[r²SCAN+rVV10] GaSb3O6 (space group P63/mcm, hexagonal): magnetic moment per formula unit = 0.00 μB
[r²SCANh] LiCuS (space group Cmme, orthorhombic): magnetic moment per formula unit = 0.00 μB
[r²SCANh] calcite-type indium borate (space group R-3c, rhombohedral): magnetic moment per formula unit = 0.00 μB
[r2SCAN meta-GGA] zincblende indium phosphide (space group F-43m, cubic): magnetic moment per formula unit = 0.00 μB
[r²SCAN+rVV10] PuH2Cl6 (space group C2/c, monoclinic): magnetic moment per formula unit = 4.00 μB
[r²SCAN+U] MnTiO2F4 (space group P1, triclinic): magnetic moment per formula unit = 0.00 μB
[r²SCAN+rVV10] Be2PN3 (space group Cmc21, orthorhombic): magnetic moment per formula unit = 0.00 μB
[DFT (PBEsol)] YTaN2 (space group Pnma, orthorhombic): magnetic moment per formula unit = 0.00 μB
[r2SCAN meta-GGA] LuHgSn (space group P-62m, hexagonal): magnetic moment per formula unit = 0.00 μB
[r²SCAN+rVV10] CaMo3N6 (space group P63/mcm): magnetic moment per formula unit = 1.67 μB
[r2SCAN meta-GGA] Na3CuNb2Sb2O12 (space group R-3, rhombohedral): magnetic moment per formula unit = 0.00 μB
[r²SCAN+rVV10] RbI2O5F (space group Pc, monoclinic): magnetic moment per formula unit = 0.00 μB
[DFT (PBE)] ThNiGe (space group P63mc, hexagonal): magnetic moment per formula unit = 0.00 μB
[DFT (PBE)] Li3SbNi2O6 (space group C2/c, monoclinic) (remark: another spin order may be lower): magnetic moment per formula unit = 4.00 μB
[r²SCAN+rVV10] La4Au2O (space group Fd-3m, cubic): magnetic moment per formula unit = 0.00 μB
[DFT-LDA] MnCd3O4 (space group Pm-3m, cubic) (remark: not the ground state): magnetic moment per formula unit = 4.89 μB